DFT results

Crystal & Symmetry & Theory & Result \\
\hline
HfPtGe & P-62m & r2SCAN & conventional cell volume 151.7 Å³; number of formula units Z 3 \\
Y$_{2}$Mg$_{3}$Au$_{9}$ & C222 & r2SCAN & conventional cell volume 535.6 Å³; number of atoms in the cell 28 \\
ScH$_{2}$I & Pcca & r2SCAN & conventional cell volume (16 atoms) 315.2 Å³; volume per atom 19.70 Å³ \\
SnCN$_{2}$ & P6$_{3}$/mmc & PET-MAD-S 1.6 (machine-learned potential) & conventional cell volume 131.7 Å³; number of atoms in the cell 8 \\
Na$_{6}$OTe$_{2}$ & P-3m1 & PBEsol & conventional cell volume 207.3 Å³; number of formula units Z 1 \\
Au$_{2}$ZnAl$_{2}$ & P-3m1 & r2SCAN & conventional cell volume (5 atoms) 86.35 Å³ \\
PdPt & C2/m & HSE12s & conventional cell volume (8 atoms) 119.1 Å³; volume per atom 14.89 Å³ \\
cubic BaTiO$_{3}$ & Pm-3m & r2SCAN & conventional cell volume (Z = 1) 64.40 Å³ \\
Mg$_{3}$Cu$_{5}$O$_{8}$ & Pm & PBE & conventional cell volume (16 atoms) 190.2 Å³; volume per atom 11.89 Å³ \\
MgHgSn$_{2}$As$_{4}$ & I-4 & HSE06 & conventional cell volume 447.3 Å³; number of atoms in the cell 16; volume per atom 27.96 Å³ \\
WMoS3Te & P3m1 & PBE+D3(BJ) & conventional cell volume 112.6 Å³; number of formula units Z 1 \\
CoCuAl$_{2}$ & P4/mmm & PET-OMat-S (machine-learned potential) & conventional cell volume 49.76 Å³; number of formula units Z 1 \\
ZrNb & Fd-3m & BEEF-vdW & conventional cell volume 325.0 Å³; number of atoms in the cell 16; volume per atom 20.31 Å³ \\
Ag$_{2}$CuRu & P4mm & LDA & conventional cell volume 56.35 Å³; number of formula units Z 1; volume per atom 14.09 Å³ \\
MgHgTe$_{2}$ & Fd-3m & PET-MAD-S 1.6 (machine-learned potential) & conventional cell volume 1780 Å³; number of formula units Z 16 \\
LaInSe$_{2}$ & Amm2 & r2SCAN & conventional cell volume (8 atoms) 212.8 Å³ \\